DFT results

The 237Np Mössbauer spectrum of PbMgNpO6 [P-31c] was studied in r²SCAN, where its Np IS vs. NpAl2 equals -62 mm/s. Within r²SCAN, the 237Np Mössbauer spectrum of RbCaNpBr6 [P-31c] is found to have a Np IS vs. NpAl2 of 29 mm/s.